- fergusonite DyNbO4, at 300 kelvin: DFT-r2SCAN size of cubic forces relative to harmonic forces in per cent for classical thermal motion 14, four-phonon percentage of the total scattering rate of heat-carrying phonons 7, percentage of lattice thermal conductivity from wave-like tunnelling 8
- LiGeBO4 [I-4, tetragonal], at 600 kelvin: DFT-r2SCAN size of cubic forces relative to harmonic forces in per cent for classical thermal motion 19, four-phonon percentage of the total scattering rate of heat-carrying phonons 9, percentage of lattice thermal conductivity from wave-like tunnelling 3
- monoclinic SiP2O7, at 300 kelvin: DFT-r2SCAN size of cubic forces relative to harmonic forces in per cent for classical thermal motion 11, four-phonon percentage of the total scattering rate of heat-carrying phonons 9, percentage of lattice thermal conductivity from wave-like tunnelling 12
- BaYCuSe3 [Cmcm, orthorhombic], at 300 kelvin: r²SCAN+rVV10 size of cubic forces relative to harmonic forces in per cent for classical thermal motion 20, four-phonon percentage of the total scattering rate of heat-carrying phonons 10, percentage of lattice thermal conductivity from wave-like tunnelling 7